Computed values

GeNiRh$_4$Zn$_2$ (P4/mmm, #123)
functional: r2SCAN meta-GGA
reflectance at a wavelength of 450 nm: 55 %
reflectance at a wavelength of 550 nm: 58 %
reflectance at a wavelength of 633 nm: 59 %
reflectance at a wavelength of 650 nm: 59 %